Calculated properties

## tungsten diphosphide (111) [Cmc21] deposited on RbLaS2 (0001) [R-3m]
r2SCAN+rVV10 results
shortest interatomic distance across the interface: 3.45 Å
interfacial dipole: 2.22 eV

## orthorhombic Sr4Zn3Ge (Amm2)
r²SCAN results
net magnetic moment μ: 0.0 μB per atom

## orthorhombic Ti4PdZn3 (Pmma)
r²SCAN results
V/N: 15 A^3/atom

## WMo3VC5 (Amm2)
OFR2 results
calculated band gap: 0.0 eV

## monoclinic KB5O7(OH)2 (P21/c)
r²SCAN results
electric field gradient Vzz at K: -1.69 ×10²¹ V/m²
potassium electric field gradient (EFG) asymmetry parameter: 0.99
absolute value of the nuclear quadrupole coupling constant of potassium: 2.47 MHz
highest pure quadrupole resonance frequency of potassium: 1.42 MHz

## hexagonal CaMgPt (P-62m)
r²SCAN results
volume-specific absorption cross-section σ_abs/V of a small sphere in H₂O (400–700 nm): 28 μm²/μm³
volume-specific absorption cross-section σ_abs/V of a small sphere in H₂O (700–1350 nm): 5.4 μm²/μm³

## La2Rh4AuSb3 (P-4m2)
r²SCAN results
ρ × λ (worst axis): 58.3 ×10⁻¹⁶ Ω m²

## Rb2AgCrCl6 (P-3m1)
r2SCAN+U+rVV10 results
VB1–VB2 splitting in the spin channel of the VBM: 0.00 eV